Q: What does DFT (PBEsol) give for YGa3 [I4/mmm, no. 139]?
A: The unit cell volume (Z = 8) is 609.4 Å³.

Task: estimate the r2SCAN meta-GGA result for CdAl3As3Se [R3m, no. 160].
Answer: cell volume (hexagonal axes, 24 atoms) 577.7 Å³ and volume per atom 24.07 Å³

Q: What does r2SCAN+rVV10 give for Rb2Bi2(SeO3)3F2 [Cm, no. 8]?
A: The unit cell volume is 590.8 Å³ and the number of formula units Z is 2.

Q: What does DFT (PBE) give for YLuPBi [R3m, no. 160]?
A: The volume of the unit cell (hexagonal axes, Z = 3) is 311.7 Å³.

Task: estimate the DFT (PBEsol) result for La5LiS8 [I-4].
Answer: cell volume V 631.1 Å³ and number of formula units Z 2

Q: What does SOGGA11 give for Hf6ZnBi2 [P-62m, no. 189]?
A: The unit cell volume (Z = 1) is 205.8 Å³.

Q: What does r2SCAN+rVV10 give for Cr2PaSe6 [C2/m, no. 12]?
A: The cell volume is 435.6 Å³, the number of formula units Z is 2 and the volume per atom is 24.20 Å³.

Q: What does r2SCAN meta-GGA give for AgCu2Sn [P-6m2]?
A: The unit cell volume is 71.10 Å³ and the number of formula units Z is 1.

Q: What does r2SCAN+rVV10 give for BaAg2AuBr8 [P-1, no. 2]?
A: The conventional cell volume is 370.8 Å³ and the number of formula units Z is 1.

Task: estimate the r2SCAN+rVV10 result for montroydite (HgO) [Pnma].
Answer: volume of the unit cell 128.2 Å³ and number of atoms in the cell 8

Task: estimate the r2SCAN meta-GGA result for CoAl5(BO3)6 [P-1, no. 2].
Answer: unit-cell volume (Z = 1) 237.0 Å³

Q: What does SCAN give for OsO4 [C2/c, no. 15]?
A: The cell volume (20 atoms) is 314.8 Å³.

Q: What does DFT-LDA give for CdTiSeO6 [P312, no. 149]?
A: The cell volume V (Z = 1) is 101.6 Å³.

Q: What does DFT (PBEsol) give for LiBr2 [P-1, no. 2]?
A: The unit-cell volume is 165.9 Å³ and the number of formula units Z is 2.

Q: What does r2SCAN meta-GGA give for Sr3In2O5Te [P4/mmm]?
A: The unit cell volume is 200.4 Å³ and the number of formula units Z is 1.

Q: What does BLYP give for Ru3Ir [Pmm2, no. 25]?
A: The volume of the unit cell is 58.50 Å³ and the number of atoms in the cell is 4.

Q: What does r2SCAN meta-GGA give for ZnBeSe2 [Pmc2_1, no. 26]?
A: The unit cell volume (8 atoms) is 158.8 Å³.

Q: What does PET-MAD-S 1.6 (machine-learned potential) give for BaCrO4 [I4_1/a, no. 88]?
A: The cell volume (Z = 4) is 374.3 Å³ and the volume per atom is 15.59 Å³.

Q: What does DFT (PBE) give for Heusler Co2ZrSn [Fm-3m]?
A: The cell volume (16 atoms) is 248.8 Å³ and the volume per atom is 15.55 Å³.

Task: estimate the DFT (PBEsol) result for La3PbB [Pm-3m].
Answer: unit cell volume (Z = 1) 145.1 Å³

Task: estimate the Stillinger-Weber (force field) result for Zn5Se4Te [I-4m2, no. 119].
Answer: unit cell volume 479.7 Å³ and number of atoms in the cell 20

Task: estimate the r2SCAN meta-GGA result for Hf4CB3 [P4/mmm, no. 123].
Answer: cell volume V 108.8 Å³ and number of atoms in the cell 8

Q: What does r2SCAN meta-GGA give for KClO4 [P21/m]?
A: The cell volume (Z = 2) is 181.8 Å³.

Task: estimate the r2SCAN meta-GGA result for Sr6RhPt2 [P-31m, no. 162].
Answer: conventional cell volume 329.6 Å³ and number of atoms in the cell 9

Task: estimate the HSE12 result for HfTiAu2 [P4mm, no. 99].
Answer: unit cell volume 72.09 Å³ and number of formula units Z 1

Q: What does PET-OMat-S+D3(BJ) (machine-learned potential) give for Na2TeI6 [R-3, no. 148]?
A: The conventional cell volume (hexagonal axes) is 1007 Å³ and the number of atoms in the cell is 27.

Task: estimate the r2SCAN meta-GGA result for MoCrAl3Si [P2/c, no. 13].
Answer: volume of the conventional unit cell 173.3 Å³ and number of atoms in the cell 12

Q: What does PBE+D3 give for YB4 [P4/mbm, no. 127]?
A: The volume of the conventional unit cell is 198.0 Å³ and the number of formula units Z is 4.

Q: What does HSE06 hybrid DFT give for Sr2Mg2PdPtSi4 [C222, no. 21]?
A: The unit-cell volume is 390.3 Å³ and the number of atoms in the cell is 20.

Q: What does PET-MAD-S 1.6 (machine-learned potential) give for In3AlN2As2 [Cm, no. 8]?
A: The volume of the conventional unit cell is 316.4 Å³ and the number of atoms in the cell is 16.

Task: estimate the r2SCAN+rVV10 result for OsF4 [Fdd2, no. 43].
Answer: unit cell volume 506.8 Å³ and number of formula units Z 8

Q: What does r2SCAN+U+rVV10 give for MnV2Cl6 [C2/m, no. 12]?
A: The conventional cell volume is 396.4 Å³, the number of formula units Z is 2 and the volume per atom is 22.02 Å³.